r²SCAN predicts that Ti3Ta2Al3 (Immm) has a unit cell volume of 266.4 Å³ and a number of formula units Z of 2.
HSE06 gives CuGaSSe (I212121) a cell volume (Z = 4) of 327.9 Å³.
MACE-MPA-0 (machine-learned potential) predicts that ZnCdTe2 (P-4m2) has a conventional cell volume (4 atoms) of 132.7 Å³.
r2SCAN+rVV10 gives germanium diselenide (GeSe2) (P-3m1) a volume of the unit cell of 69.16 Å³, a number of atoms in the cell of 3 and a volume per atom of 23.05 Å³.
r2SCAN+rVV10 predicts that MgCd2As2 (I4_1/acd) has a unit cell volume of 3950 Å³ and a number of formula units Z of 32.
HSE06 predicts that SrNdAlO4 (I4mm) has a cell volume (14 atoms) of 171.8 Å³ and a volume per atom of 12.27 Å³.
r²SCAN gives CsRb4I5 (Pmma) a unit cell volume of 1239 Å³ and a number of formula units Z of 2.
PBE predicts that calcite LuBO3 (R-3c) has a conventional cell volume (hexagonal axes, 30 atoms) of 348.1 Å³ and a volume per atom of 11.60 Å³.